| Crystal | Symmetry | Method | Remark | Result |
|---|---|---|---|---|
| Ge1 O1 Sc1 | #129 | DFT-HSE06 | - | unit-cell volume 85.47 Å³; number of formula units Z 2; volume per atom 14.25 Å³ |
| Be1 La3 Si3 | #44 | DFT-r2SCAN | - | unit cell volume (14 atoms) 330.0 Å³ |
| Ga1 Mg1 Pt2 | #123 | PET-OMat-S (machine-learned potential) | - | volume of the unit cell 61.47 Å³; number of atoms in the cell 4 |
| Hg1 Rb2 S4 Sn1 | #5 | DFT-HSE06 | - | conventional cell volume (16 atoms) 491.8 Å³ |
| In2 Pd1 | #225 | LAK | - | volume of the unit cell (12 atoms) 285.0 Å³ |
| HfPdAgCd | F-43m | r²SCAN+rVV10 | - | unit cell volume (16 atoms) 283.7 Å³ |
| orthorhombic cobalt monophosphide | - | vdW-DF2 | - | unit cell volume (Z = 4) 102.5 Å³; volume per atom 12.81 Å³ |
| Mg2 O8 Ta2 V1 | #15 | r²SCAN+U | - | unit-cell volume 584.0 Å³; number of atoms in the cell 52 |
| Fe3 Ni1 | #71 | revTPSS | - | cell volume V (8 atoms) 89.42 Å³ |
| Al1 Cl4 F4 Rb2 Sc1 | #139 | DFT-PBEsol | - | volume of the unit cell (24 atoms) 498.6 Å³ |
| CuAlAsCl | R3m | DFT-PBEsol | - | unit-cell volume (hexagonal axes, 12 atoms) 255.3 Å³ |
| FePt2Ni9 | Cmmm | PET-OMat-S (machine-learned potential) | - | conventional cell volume 282.2 Å³; number of atoms in the cell 24; volume per atom 11.76 Å³ |
| orthorhombic barium digermanide | - | DFT-HSE06 | - | cell volume 733.9 Å³; number of formula units Z 8 |
| β-trisilicon tetranitride | #176 | PBE+D3(BJ) | - | unit cell volume 147.6 Å³; number of atoms in the cell 14; volume per atom 10.54 Å³ |
| K3 Rh3 Se5 Te1 | #8 | PET-OMat-S (machine-learned potential) | - | unit cell volume (24 atoms) 583.4 Å³ |
| KNaCu2O4 | P2/m | r²SCAN+rVV10 | - | cell volume 99.60 Å³; number of formula units Z 1 |
| As1 Ga1 Ni5 | #123 | LAK | - | cell volume 87.64 Å³; number of atoms in the cell 7; volume per atom 12.52 Å³ |
| BaMn3Cr4O12 | Im-3 | PBE+U | - | unit-cell volume (Z = 2) 430.8 Å³ |
| Ge1 Ir1 Ni3 Si3 | #6 | DFT-PBEsol | - | unit cell volume 102.7 Å³; number of formula units Z 1; volume per atom 12.83 Å³ |
| Co1 K1 O2 | #129 | MACE-MPA-0+D3(BJ) (machine-learned potential) | not the ground state | cell volume V (Z = 2) 115.2 Å³; volume per atom 14.40 Å³ |
| In3 Sb1 Te3 | #8 | r²SCAN+rVV10 | - | cell volume V (14 atoms) 503.6 Å³ |
| rock-salt germanium(II) sulfide | #225 | DFT (LDA) | - | volume of the conventional unit cell (8 atoms) 149.1 Å³ |
| α-zirconium monosilicide | - | DFT-PBEsol | - | conventional cell volume (Z = 4) 138.5 Å³ |
| NiAs-type AuSn | - | DFT-PBEsol | - | unit cell volume (Z = 2) 90.10 Å³ |